Formula, Symmetry, Case, Method, Remark, Formation energy [eV per atom], experiment
orthorhombic SnCaO3, -, -, "r2SCAN+rVV10, corrected for spin-orbit coupling", -, -2.57, -
Sn2In2Ir, P4/nbm, "(2,2) superlattice", PBEsol, -, -0.15, -
Cu2ZrCl6, R3, -, rVV10, -, -1.38, -
Nb25S48, Cm, -, r2SCAN, -, -1.24, -
UIn3Sc3Te8, R-3m, -, r2SCAN+rVV10, -, -0.97, -
SnAl3In4Zn2MgSbN12, P1, -, r2SCAN+rVV10, -, -0.55, -
SnNbRu2, I4/mmm, -, r2SCAN, -, -0.29, -
Pt2La5O12, C2/m, -, r2SCAN, -, -2.72, -
RuSc3C4, Immm, -, r2SCAN+rVV10, -, -0.61, -
ordered Hf1.5Ti1.5In, C222, -, PBEsol, -, -0.15, -
Sn2SrSe4, I222, -, r2SCAN+rVV10, -, -0.89, -
ZnAg2KF5, Immm, -, r2SCAN, -, -2.04, -
SnIn2Pt2, P-3m1, -, GAM, -, -0.37, -
Cu2NiLa, R3m, -, r2SCAN, -, -0.18, -
PuTlLiCl5, C2/c, -, r2SCAN+rVV10, -, -2.04, -
Zn3InGaN4, P1, -, r2SCAN, -, -0.15, -
Zn3PbSTe3, R3m, -, LDA, -, -0.37, -
AlGa4P3As2, Imm2, -, r2SCAN, -, -0.53, -
SnAu3, Fm-3m, -, SCAN, -, 0.01, -
Pt3Ir, Pm-3m, -, r2SCAN, -, 0.09, -
scheelite-type MoBaO4, I41/a, -, SCAN, doubtful: it includes the strain energy of another functional's geometry, -2.82, formation enthalpy = -373.8 kcal/mol (298 K)
CdEr, Pm-3m, -, r2SCAN, -, -0.38, -
Gd2C, P-3m1, -, r2SCAN, -, -0.30, -
LaSrPSe, R3m, -, PET-MAD-S 1.6 (machine-learned potential), -, -2.06, -
AlNiLa, C2/m, -, PBEsol, -, -0.52, -
PtRhY2, Amm2, -, r2SCAN, -, -1.09, -
Co12Y2As7, P-6, -, r2SCAN, -, -0.38, -
Nb2La2CaO9, I4/mmm, -, rMS-RPBEl, doubtful: it includes the strain energy of another functional's geometry, -2.92, -
Tl3InU2Se6, C2/m, -, r2SCAN+rVV10, -, -1.00, -
Ba2MnTiSe6, P-3m1, -, r2SCAN+rVV10, -, -1.56, -
ZnPd4Sc3, R-3m, -, r2SCAN, -, -0.84, -
C30H36Br2N2O4, P-1, -, rVV10, -, -0.26, -